First-principles data

We ran r²SCAN on Tl2RhF8 (C2/m) and found that its convex hull distance ΔE_hull is 70 meV atom⁻¹, its cohesive energy is 3.39 eV per atom, its density of states at the Fermi energy is 0.22 per eV per atom, its γ_bare is 5.6 mJ/(mol K²), its calculated density is 7.25 g/cm³ and its formation enthalpy with spin-orbit coupling is -1.850 eV per atom.
We ran r²SCAN on tetragonal Ba₃Sc₂O₅F₂ (I4/mmm) and found that its Cv (T = 50 K) is 62 J/(mol K), its Cv (T = 100 K) is 139 J/(mol K), its Cv (T = 200 K) is 222 J/(mol K), its Cv (T = 298 K) is 256 J/(mol K), its Cv (T = 600 K) is 287 J/(mol K) and its Cv (T = 1000 K) is 294 J/(mol K).
We ran r²SCAN on NaPdPu2S4 (Cmcm) and found that its convex hull distance ΔE_hull is 78 meV atom⁻¹, its cohesive energy is 4.58 eV per atom, its density of states at the Fermi energy is 0.65 per eV per atom, its γ_bare is 12.16 mJ/(mol K²), its calculated density is 6.79 g/cm³ and its formation enthalpy with spin-orbit coupling is -1.630 eV per atom.
When RbCuCo2Br8 (P-3) is calculated with r2SCAN+U+rVV10, the convex hull distance ΔE_hull is 75 meV atom⁻¹, the density of states at the Fermi energy is 0.20 per eV per atom, the γ_bare is 5.5 mJ/(mol K²) and the calculated density is 4.53 g/cm³.
We ran r²SCAN on Cu7Ag (Fmmm) and found that its convex hull distance ΔE_hull is 60 meV atom⁻¹, its cohesive energy is 3.71 eV per atom, its density of states at the Fermi energy is 0.29 per eV per atom, its γ_bare is 5.44 mJ/(mol K²) and its calculated density is 9.40 g/cm³.
We ran r²SCAN on hexagonal SrMg₃Au₂ (P6/mmm) and found that its convex hull distance ΔE_hull is 17 meV atom⁻¹, its cohesive energy is 2.87 eV per atom, its density of states at the Fermi energy is 0.44 per eV per atom, its γ_bare is 6.18 mJ/(mol K²), its calculated density is 6.63 g/cm³ and its formation enthalpy with spin-orbit coupling is -0.582 eV per atom.
We ran r²SCAN on LaNi2Si2 (P4/nmm) and found that its convex hull distance ΔE_hull is 0.0 meV atom⁻¹, its cohesive energy is 5.29 eV per atom, its density of states at the Fermi energy is 0.64 per eV per atom, its γ_bare is 7.50 mJ/(mol K²) and its calculated density is 6.45 g/cm³.
We ran PBEsol+DMFT at 600 K with a fixed double counting on tetragonal Y₃Fe₄B₄H₂ (I4/mmm) (double counting: fixed, bands: pbesol, kelvin: 600) and found that its magnetic-ion contribution to the states at the poorer edge of the DMFT gap (0 if there is no gap or a wide band sets it) is 0.00 % and its electronic heat capacity coefficient by DMFT is 62 mJ/(mol K²).